First-principles data

At the DFT-HSE06 level, Co4 Eu1 P3 (P4/mmm, #123) shows a cell volume V (Z = 1) of 108.5 Å³.